Ir2In5 (space group C2/c), (001) surface, 11.4 Å film by DFT-PBEsol → work function 4.14 eV
(100)-oriented rock salt titanium mononitride surface (space group Fm-3m) by DFT-r2SCAN → work function 2.74 eV [expt.: TiN (Fm-3m): work function 4.5 eV]
(111)-oriented Pd2BaSi2 surface (space group Cmcm), top layer Si, then Pd by DFT-r2SCAN → work function 4.36 eV
(211)-oriented IrNb6Si surface (space group F4132) by DFT-r2SCAN → work function 3.89 eV
(112)-oriented AuMn surface (space group P4/mmm) by DFT-r2SCAN → work function 4.14 eV
D022 TaNi3 (space group I4/mmm), (112) surface, ending in TaNi3 over TaNi3 by DFT-r2SCAN → work function 4.93 eV
(110)-oriented GaCuZr surface (space group F-43m), 8.4 Å thick layer by DFT-PBEsol → work function 3.94 eV
(10-10)-oriented Al3TiHf2 surface (space group P63/mmc), 4.6 Å thick layer by DFT-HSE06 → work function 3.88 eV